At the OFR2 level, the Na(Mo) defect in tetragonal vanadyl molybdate (space group P4/n, #85) (1 in 4) (remark: doubtful: it includes the strain energy of another functional's geometry) shows a substitution energy of 3.81 eV.

According to r2SCAN+rVV10 with HSE06 band edges, orthorhombic perovskite NaMgF3(001)/tetragonal CdZnTe2(100) [zincblende (110)] has a valence offset (film less substrate) of -5.19 eV and a conduction offset (film less substrate) of 2.89 eV.

According to r2SCAN+rVV10, monoclinic HgPtCl5 (space group C2/c, #15) has a unscreened plasma energy of free electrons of 2.00 eV, a least unscreened plasma energy over polarisations of 0.07 eV, a lowest plasmon of 1.76 eV, a width of clear window above plasmon of 0.70 eV, a sunlight absorbed by an opaque piece of 72 % and a daylight through a 10 nm film of 83 %.

According to r2SCAN with spin–orbit coupling, n-type carriers in rhombohedral RbHoSe2 (space group R-3m, #166) has a highest power factor over relaxation time (300 K) of 12 ×10¹⁰ W/(m K² s), a highest power factor over relaxation time (600 K) of 34 ×10¹⁰ W/(m K² s) and a highest power factor over relaxation time (900 K) of 61 ×10¹⁰ W/(m K² s).

At the HSE06 level, rhombohedral Y6WS12 (space group R-3, #148) (-1.6% biaxial strain in the (0001) plane) shows a lattice constant a of 11.46 Å, a lattice constant c of 11.42 Å, a density of 4.229 g/cm³, a mean distance to the nearest neighbour of 2.530 Å, a shortest distance from Y to its first shell of neighbours of 2.620 Å and a longest distance from Y to its first shell of neighbours of 3.014 Å.

According to r2SCAN+rVV10, orthorhombic CsHI (space group Immm, #71) has a volume of 41.9 Å³ per atom.

According to r2SCAN+rVV10, melt-quenched amorphous Si0.56Ca0.32Y0.12O1.62 (remark: a learned potential made the glass) has a density of 3.040 g/cm³, a Young's modulus of 79.6 GPa, a mean coordination of the cations of 5.00, a mean bond length of 2.034 Å and a formation energy of -3.24 eV/atom.

According to r2SCAN, OsSi in contact with a-HfO2 (remark: a learned potential made the glass; this method failed a lab check: effective work function on HfO₂) has an effective work function of 4.02 eV.